First-principles data

Sr2InSbSe5 (Cmc21)
functional: r²SCAN + spin-orbit coupling
r2SCAN band gap with spin-orbit coupling: 1.14 eV

diamond (C)
functional: r²SCAN + spin-orbit coupling
r2SCAN band gap with spin-orbit coupling: 4.36 eV
experiment: band gap = 5.4 eV (diamond, 0 K)

C26H19N3O6 (C2)
functional: r²SCAN + spin-orbit coupling
r2SCAN band gap with spin-orbit coupling: 2.39 eV

Cs<sub>4</sub>Zr<sub>6</sub>BBr<sub>17</sub> (P-42<sub>1</sub>m, tetragonal)
functional: r²SCAN + spin-orbit coupling
r2SCAN band gap with spin-orbit coupling: 1.19 eV

LiScSi<sub>2</sub>O<sub>6</sub> (P2<sub>1</sub>/c, monoclinic)
functional: r²SCAN + spin-orbit coupling
r2SCAN band gap with spin-orbit coupling: 5.62 eV

Rb<sub>2</sub>SrCdP<sub>2</sub> (Pmc2<sub>1</sub>, orthorhombic)
functional: r²SCAN + spin-orbit coupling
r2SCAN band gap with spin-orbit coupling: 0.99 eV

Hg3HfS2Cl6 (P21/c)
functional: r²SCAN + spin-orbit coupling
r2SCAN band gap with spin-orbit coupling: 3.25 eV

LaYGeCl<sub>2</sub> (P3m1, trigonal)
functional: r²SCAN + spin-orbit coupling
r2SCAN band gap with spin-orbit coupling: 0.42 eV